Computed values

Formula	Space group	Functional	Electron mass (at 23° from the normal to the bc plane) [m_e]	Electron mass (along [10−1]) [m_e]	Electron mass (along b) [m_e]
monoclinic C4H14Cl2N2	P21/c, #14	r2SCAN+rVV10	0.78	1.2	2.0